Computed values

crystal; symmetry; functional; result
LaTiTaGe2 (lanthanum titanium tantalum germanide); I-4m2; DFT-r2SCAN; "occupation n_5d per La atom 2.2; occupied La 5d band centre relative to E_F -2.37 eV; occupation n_4f per La atom 0.2; occupied La 4f band centre relative to E_F -1.51 eV; occupation n_3d per Ti atom 2.8; occupied Ti 3d band centre relative to E_F -1.22 eV"
Tl2U2HfTe6 (thallium uranium hafnium telluride); C2/m; r2SCAN+rVV10; "occupation n_6s per Tl atom 1.9; occupied Tl 6s band centre relative to E_F -5.69 eV; occupation n_6p per Tl atom 1.1; occupation n_6d per U atom 2.2; occupation n_5f per U atom 3.1; occupied U 5f band centre relative to E_F -0.63 eV"
intermetallic Ba2Ag4ZnGa3; P-4m2; DFT-r2SCAN; "occupation n_5p per Ba atom 6.0; occupied Ba 5p band centre relative to E_F -13.70 eV; occupation n_4d per Ag atom 9.8; occupied Ag 4d band centre relative to E_F -5.12 eV; occupation n_3d per Zn atom 10; occupied Zn 3d band centre relative to E_F -7.54 eV"
intermetallic SrRhBi; Pnma; r2SCAN+rVV10; "occupation n_4d per Rh atom 8.7; occupied Rh 4d band centre relative to E_F -1.84 eV; occupation n_6s per Bi atom 1.7; occupied Bi 6s band centre relative to E_F -11.18 eV; occupation n_6p per Bi atom 3.8; occupied Bi 6p band centre relative to E_F -2.95 eV"
ordered In0.5Al0.5Se; C2/c; r2SCAN+rVV10; "occupation n_5s per In atom 1.7; occupied In 5s band centre relative to the VBM -3.43 eV; occupation n_5p per In atom 1.1; occupation n_3p per Al atom 1.7; occupation n_4p per Se atom 4.6; occupied Se 4p band centre relative to the VBM -3.02 eV"
Ti3Si (titanium silicide); I-4; DFT-r2SCAN; "occupation n_3d per Ti atom 2.9; occupied Ti 3d band centre relative to E_F -1.16 eV; occupation n_3p per Si atom 3.3; occupied Si 3p band centre relative to E_F -2.84 eV"
KCaTiCl6; C2/c; r2SCAN+U+rVV10; "occupation n_3p per K atom 6.0; occupied K 3p band centre relative to the VBM -12.64 eV; occupation n_3d per Ti atom 2.4; occupied Ti 3d band centre relative to the VBM -2.54 eV; occupation n_3p per Cl atom 5.6; occupied Cl 3p band centre relative to the VBM -2.96 eV"
K2AgCaBr5 (potassium silver calcium bromide); Cmc21; r2SCAN+rVV10; "occupation n_3p per K atom 6.0; occupied K 3p band centre relative to the VBM -12.77 eV; occupation n_4d per Ag atom 9.9; occupied Ag 4d band centre relative to the VBM -2.17 eV; occupation n_4p per Br atom 5.7; occupied Br 4p band centre relative to the VBM -2.21 eV"
intermetallic FePt8Ga2; C2/m; DFT-r2SCAN; "occupation n_3d per Fe atom 6.4; occupied Fe 3d band centre relative to E_F -3.90 eV; occupation n_5d per Pt atom 9.0; occupied Pt 5d band centre relative to E_F -3.46 eV; occupation n_4s per Ga atom 1.1; occupied Ga 4s band centre relative to E_F -7.84 eV"
C7H5BrO2; P21/c; r2SCAN+rVV10; "occupation n_2p per C atom 2.7; occupied C 2p band centre relative to the VBM -4.47 eV; occupation n_1s per H atom 0.6; occupied H 1s band centre relative to the VBM -5.68 eV; occupation n_2p per O atom 4.7; occupied O 2p band centre relative to the VBM -3.95 eV"
EuPdSi; P213; DFT-r2SCAN; "occupation n_5d per Eu atom 1.5; occupied Eu 5d band centre relative to E_F -2.64 eV; occupation n_4f per Eu atom 6.8; occupied Eu 4f band centre relative to E_F -0.28 eV; occupation n_4d per Pd atom 9.2; occupied Pd 4d band centre relative to E_F -3.87 eV"
Na2HgPdF6 (sodium mercury palladium fluoride); P1; DFT-r2SCAN; "occupation n_5d per Hg atom 9.9; occupied Hg 5d band centre relative to the VBM -5.46 eV; occupation n_4d per Pd atom 8.4; occupied Pd 4d band centre relative to the VBM -1.23 eV; occupation n_2p per F atom 5.7; occupied F 2p band centre relative to the VBM -3.95 eV"
Cr3RhAs4; P2/m; DFT-r2SCAN; "occupation n_3d per Cr atom 4.9; occupied Cr 3d band centre relative to E_F -2.41 eV; occupation n_4d per Rh atom 8.3; occupied Rh 4d band centre relative to E_F -3.11 eV; occupation n_4s per As atom 1.6; occupied As 4s band centre relative to E_F -11.54 eV"
ordered Ge0.25Si0.75O2; P3221; DFT-r2SCAN; "occupation n_2p per O atom 5.2; occupied O 2p band centre relative to the VBM -2.46 eV"
KCm(NH2)4; C2/c; DFT-r2SCAN; "occupation n_3p per K atom 6.0; occupied K 3p band centre relative to the VBM -13.01 eV; occupation number n_6d per Cm atom 1.2; centre of the filled Cm 6d band with respect to the valence band maximum -2.66 eV; occupation number n_5f per Cm atom 7.1; centre of the filled Cm 5f band with respect to the valence band maximum -1.08 eV"
Hf4InGaC2; P-6m2; DFT-r2SCAN; "occupation n_4s per Ga atom 1.2; occupied Ga 4s band centre relative to E_F -5.88 eV; occupation n_4p per Ga atom 2.2; occupied Ga 4p band centre relative to E_F -2.16 eV; occupation n_2p per C atom 3.3; occupied C 2p band centre relative to E_F -3.57 eV"
intermetallic Ca2MgIr2Sn3; Cm; DFT-r2SCAN; "occupation n_5d per Ir atom 8.4; occupied Ir 5d band centre relative to E_F -2.44 eV; occupation n_5s per Sn atom 1.5; occupied Sn 5s band centre relative to E_F -7.70 eV; occupation n_5p per Sn atom 3.1; occupied Sn 5p band centre relative to E_F -3.10 eV"
K2NiP2O6; R-3m; r2SCAN+U; "occupation n_3p per K atom 6.0; occupied K 3p band centre relative to the VBM -11.83 eV; occupation n_3d per Ni atom 8.2; occupied Ni 3d band centre relative to the VBM -2.86 eV; occupation n_3p per P atom 1.5; occupied P 3p band centre relative to the VBM -5.40 eV"
BiSb3Te6; P21/m; r2SCAN+rVV10; "occupation n_6s per Bi atom 2.0; occupied Bi 6s band centre relative to the VBM -11.26 eV; occupation n_6p per Bi atom 2.6; occupation n_5s per Sb atom 1.9; occupied Sb 5s band centre relative to the VBM -9.01 eV; occupation n_5p per Sb atom 2.7"
RhPt3Si4 (rhodium platinum silicide); Pm; DFT-r2SCAN; "occupation n_4d per Rh atom 8.4; occupied Rh 4d band centre relative to E_F -3.72 eV; occupation n_5d per Pt atom 8.9; occupied Pt 5d band centre relative to E_F -5.00 eV; occupation n_3p per Si atom 2.7; occupied Si 3p band centre relative to E_F -5.01 eV"
intermetallic BaFeZnGa2; P4/mmm; DFT-r2SCAN; "occupation n_5p per Ba atom 5.9; occupied Ba 5p band centre relative to E_F -13.67 eV; occupation n_3d per Fe atom 6.9; occupied Fe 3d band centre relative to E_F -2.29 eV; occupation n_3d per Zn atom 10; occupied Zn 3d band centre relative to E_F -7.13 eV"
C12H16N2O5; P-1; r2SCAN+rVV10; "occupation n_2p per N atom 3.9; occupied N 2p band centre relative to the VBM -4.93 eV"
intermetallic Zr5AgIn3; P63/mcm; DFT-r2SCAN; "occupation n_4d per Zr atom 3.1; occupied Zr 4d band centre relative to E_F -1.31 eV; occupation n_4d per Ag atom 9.8; occupied Ag 4d band centre relative to E_F -4.82 eV; occupation n_5s per In atom 1.2; occupied In 5s band centre relative to E_F -5.79 eV"
Na(O2)4; R-3m; DFT-r2SCAN; "occupation n_2p per O atom 3.9; occupied O 2p band centre relative to E_F -6.42 eV"